[HSE] Ag₃Bi₂Cu₃Sn₂ [Pm, #6]: unit cell volume (10 atoms) = 202.9 Å³